Simulation summary

r²SCAN+rVV10 gives cubic CdTe(110) deposited on rhombohedral RbLuS<sub>2</sub>(10-11) a work of separation of 0.402 J/m², a shortest distance across of 2.56 Å and an interface dipole of 1.71 eV.

r2SCAN predicts that In2Ga in C2/m has a field gradient Vzz (In) of -2.18 ×10²¹ V/m², a field gradient's asymmetry (In) of 0.02, a quadrupole coupling size (In) of 40.6 MHz, a highest NQR line (In) of 6.77 MHz, a field gradient Vzz (Ga) of -2.10 ×10²¹ V/m² and a field gradient's asymmetry (Ga) of 0.14.

r2SCAN gives Y4ZnS3 in I4/mmm a resistivity at 300 K of 36.0 μΩ cm.

r2SCAN predicts that Nb2RuPd in P4/mmm has a mean Bader basin volume (Nb) of 13.9 Å³, a mean Bader basin volume (Ru) of 18.1 Å³ and a mean Bader basin volume (Pd) of 17.6 Å³.

HSE06 gives N on Se's site in Cu2HgSiTe2Se2 in C2 a transition level above valence band (0/-1) of 0.02 eV and a transition level below conduction band (0/-1) of 0.81 eV.

r2SCAN predicts that Au2 In1 Sr3 in P4/mmm, no. 123 (remark: metallic, and in good metals electrons carry most of the heat) has a bulk over shear modulus of 1.95, a longitudinal sound speed of 3.01 km/s, a transverse sound speed of 1.66 km/s, a mean sound speed of 1.85 km/s, a Debye temperature of 178 K and a minimum lattice thermal conductivity of 0.37 W/(m K).

r2SCAN gives Bi1 Pd2 Ti1 in P4/mmm, no. 123 an electrons per atom (filled shells, Ti 3d) of 2.7, a band centre from the Fermi level (filled shells, Ti 3d) of -2.49 eV, an electrons per atom (filled shells, Pd 4d) of 9.3, a band centre from the Fermi level (filled shells, Pd 4d) of -3.67 eV, an electrons per atom (filled shells, Bi 6s) of 1.9 and a band centre from the Fermi level (filled shells, Bi 6s) of -11.00 eV.

HSE06 gives Ca7 Mn6 O20 Sr1 Ti2 in P1, no. 1 a sizes of the largest moments within atomic spheres (Mn) of 3.91 μB.